Simulation summary

[PET-OMAD-S (machine-learned potential)] dhcp Pd: lowest optical phonon at the zone centre (negative if imaginary) = 51.84 cm⁻¹
[PBEsol] Ge5Si [#156], biaxially strained by +1.5% in the (11-20) plane: lowest optical phonon at the zone centre (negative if imaginary) = 56.17 cm⁻¹
[r²SCAN+rVV10] (NH4)2MnCl6 [#87]: net moment = 0.00 μB per atom
[PBEsol] CaIrB2 [#62]: net moment = 0.00 μB per atom
[LDA] perovskite MgGeO3 [#62], biaxially strained by +1% in the (001) plane (remark: doubtful): hole mass (harmonic mean over directions) = 1.639 m_e
[r²SCAN+rVV10] Zn3PIBr2 [#6]: density = 4.55 g/cm³, energy above competing phases = 2 meV/atom, cohesive energy = 2.54 eV/atom
[r2SCAN] CdP2O6 [#82], gap: HSE06, wavelength: 589, thickness: 500: calculated Kane energy of the transition across the least direct gap = 0.14 eV
[r2SCAN] Zr3Ir2Al [#227]: density = 10.37 g/cm³, energy above competing phases = 5 meV/atom, cohesive energy = 6.72 eV/atom, states at Fermi level = 0.58 per eV per atom
[PBEsol] B1 CaSe, +1% [001] uniaxial strain: shear modulus (Hill average) = 34.47 GPa, Young's modulus (Hill average) = 84.35 GPa, energy relative to the unstrained cell = 0.733 meV/atom, uniaxial stress, positive in tension = 1.092 GPa, Poisson's ratio (Hill average) = 0.224
[PET-OMat-S (machine-learned potential)] wurtzite ZnS, biaxially strained by +0.75% in the (0001) plane: lowest optical phonon at the zone centre (negative if imaginary) = 77.26 cm⁻¹
[r2SCAN] NbMoN2 [#194]: shear modulus = 241.5 GPa, Young's modulus = 589 GPa
[r2SCAN] BaAcAgO3 [#160]: net moment = 0.00 μB per atom
[r2SCAN] CaIrSb [#62]: density = 9.07 g/cm³, energy above competing phases = 20 meV/atom, cohesive energy = 4.68 eV/atom, states at Fermi level = 0.47 per eV per atom
[HSE06] Na2ZnF4 [Pbam]: calculated least direct gap = 7.10 eV
[HSE06] SbI [#12]: calculated band gap = 1.31 eV
[PBE] K2NaGaAs2 [#72]: energy of formation = -0.51 eV per atom